First-principles data

When MoSi3 (molybdenum silicide) in Pmma is calculated with r²SCAN, the unit cell volume (80 atoms) is 1222 Å³.
We ran r²SCAN on Sr3CoON2 in P4/mmm and found that its unit cell volume is 127.0 Å³, its number of formula units Z is 1 and its volume per atom is 18.14 Å³.
When Rb5AgSOTe in P4mm is calculated with mBEEF, the unit cell volume (Z = 1) is 372.6 Å³ and the volume per atom is 41.40 Å³.
When AgSc5S8 in F-43m is calculated with r²SCAN, the unit cell volume (Z = 4) is 1236 Å³.
We ran r2SCAN+rVV10 on AgHg2GaTe4 (silver mercury gallium telluride) in I-42m and found that its unit cell volume is 518.1 Å³ and its number of atoms in the cell is 16.
When C4H11NO2Se in Pmn2_1 is calculated with HSE06+D3, the unit cell volume is 341.0 Å³ and the number of atoms in the cell is 38.
When Ge3Sn in P-4m2 is calculated with GGA-PBE, the unit cell volume (4 atoms) is 107.6 Å³.
We ran r2SCAN+rVV10 on Na4PbSi2Se6 in C2 and found that its unit cell volume (Z = 2) is 641.9 Å³.